[r2SCAN with HSE06 band edges] monoclinic LaNb₇O₁₂ (space group P2₁/c, no. 14), V_O, Wyck. 2a, frac. coords. 0 0 0, most defect-favoring growth limit (remark: further charges may be stable): formation energy for EF in the middle of the band gap = 1.51 eV
[r2SCAN+rVV10 with HSE06 band edges] monoclinic CdSbP (space group C2, no. 5), N_P, at the chemical potential limit most favorable to the defect: formation energy for EF in the middle of the band gap = 2.10 eV
[r2SCAN with HSE06 band edges] Sc2(CN2)3 (space group R-3c), Zn on Sc's site, in equilibrium with the phases into which the crystal would decompose (remark: further charges may be stable): formation energy for EF in the middle of the band gap = 1.22 eV
[r2SCAN with HSE06 band edges] triclinic SrSc₂(SeO₃)₄ (space group P1̄, no. 2), Sm_Sr, at the chemical potential limit most favorable to the defect: formation energy for EF in the middle of the band gap = 1.42 eV
[r2SCAN with HSE06 band edges] calcium ferrite-type strontium scandate, Li_Sr, at the chemical potential limit most favorable to the defect: formation energy for EF in the middle of the band gap = 0.08 eV
[r2SCAN with HSE06 band edges] Ba3ZnPtO6 (space group R-3c), Zn on Ba's site, in the growth that favours it most (remark: further charges may be stable): formation energy for EF in the middle of the band gap = 1.71 eV
[r2SCAN+rVV10 with HSE06 band edges] RbI3 (space group Pnma), O on I's site, site 4c at 0.34 0.25 0.35, in equilibrium with the phases into which the crystal would decompose: formation energy for EF in the middle of the band gap = 1.97 eV
[r2SCAN+rVV10 with HSE06 band edges] AgCu2TaSe4 (space group P-42m), Sm at the Ag position, at the chemical potential limit most favorable to the defect: formation energy for EF in the middle of the band gap = 3.50 eV
[r2SCAN with HSE06 band edges] monoclinic LaCOB (space group Cm, no. 8), N_O, 4b (0.32 0.27 0.95), allowed μi giving the lowest defect E_form: formation energy for EF in the middle of the band gap = 1.65 eV
[r2SCAN with HSE06 band edges] monoclinic MgZn₂(AsO₄)₂ (space group P2₁/c, no. 14), Hᵢ, at the chemical potential limit most favorable to the defect: formation energy for EF in the middle of the band gap = 0.38 eV
[r2SCAN with HSE06 band edges] tetragonal strontium gallium tantalate (space group I4/m, no. 87), V_O, 4e site at (0, 0, 0.25), most favorable growth conditions for the defect (remark: further charges may be stable): formation energy for EF in the middle of the band gap = 0.87 eV
[r2SCAN with HSE06 band edges] Ag2GaAlS4 (space group I-4), Ga on Ag's site, site 2a at 0 0 0, in the growth that favours it most (remark: further charges may be stable): formation energy for EF in the middle of the band gap = 1.34 eV